Calculated properties

compound, space group, functional, result
KTlBr2, R-3m, N12, volume of the unit cell (hexagonal axes) 443.9 Å³; number of formula units Z 3; volume per atom 36.99 Å³
SrZnIn2, Cmcm, DFT (r2SCAN), conventional cell volume (16 atoms) 424.3 Å³; volume per atom 26.52 Å³
KNpO3, Pnma, r2SCAN+U, conventional cell volume 318.6 Å³; number of formula units Z 4
NaCuTe, I41md, DFT (r2SCAN), volume of the unit cell 293.8 Å³; number of formula units Z 4